According to DFT-PBEsol, MgTlF3 (Pm-3m) (at 8 GPa) has a minimum optical phonon frequency ω_min at the Γ point (imaginary modes negative) of 118.8 cm-1, an average high-frequency dielectric constant of 3.429, a direction-averaged n(0) of 1.852 and a birefringence (n_e − n_o) of 0.000.